Calculations on ThBiSb in I4/mmm with r²SCAN yield a volumetric mass density of 9.97 g/cc, a decomposition energy (negative if stable) of 16 meV per atom, a cohesive energy of 4.40 eV per atom and a D(EF) of 0.30 per eV per atom.
Calculations on MgSc₂S₄ thiospinel with r²SCAN yield a volumetric mass density of 2.66 g/cc, a decomposition energy (negative if stable) of -14 meV per atom and a cohesive energy of 5.15 eV per atom.
With r²SCAN, we obtain for Cs₂Cd₆As₅ in R3m a volumetric mass density of 5.62 g/cc, a decomposition energy (negative if stable) of 73 meV per atom, a cohesive energy of 2.03 eV per atom and a D(EF) of 0.32 per eV per atom.
Calculations on AuUTe₂ in P3m1 with GGA-PBE yield a volumetric mass density of 8.94 g/cc, a decomposition energy (negative if stable) of 156 meV per atom, a cohesive energy of 3.89 eV per atom and a D(EF) of 0.32 per eV per atom.
Calculations on Mo5Si3C in P63/mcm with r²SCAN yield a volumetric mass density of 8.01 g/cc, a decomposition energy (negative if stable) of 41 meV per atom, a cohesive energy of 5.85 eV per atom and a D(EF) of 0.46 per eV per atom.
With r²SCAN, we obtain for CuMn(PO₄)₂ in P-1 a volumetric mass density of 3.96 g/cc, a decomposition energy (negative if stable) of 15 meV per atom and a cohesive energy of 5.04 eV per atom.
With r²SCAN, we obtain for SrSiF₆ in R-3m a volumetric mass density of 4.10 g/cc, a decomposition energy (negative if stable) of -106 meV per atom and a cohesive energy of 5.28 eV per atom.
With r²SCAN, we obtain for MgMnSeS in Pna21 a volumetric mass density of 3.31 g/cc, a decomposition energy (negative if stable) of 19 meV per atom and a cohesive energy of 3.89 eV per atom.
Calculations on Zr(SCN)2S in C2/m with r2SCAN+rVV10 yield a volumetric mass density of 2.23 g/cc and a cohesive energy of 5.42 eV per atom.
Calculations on Fe6CdGe6 in P6/mmm with r²SCAN yield a volumetric mass density of 7.97 g/cc, a cohesive energy of 3.97 eV per atom and a D(EF) of 0.287 per eV per atom.
Calculations on BiRh2Te2 in P63/mmc with r²SCAN yield a volumetric mass density of 9.44 g/cc, a decomposition energy (negative if stable) of 80 meV per atom, a cohesive energy of 3.86 eV per atom and a D(EF) of 0.42 per eV per atom.
In experiments on Cs2Te (Pnma), the density is 4.3 g/cm³ (pycnometric). Calculations on Cs₂Te in P4₂/mnm (nonmagnetic calculation) with GGA-PBE yield a volumetric mass density of 2.94 g/cc and a cohesive energy of 2.23 eV per atom.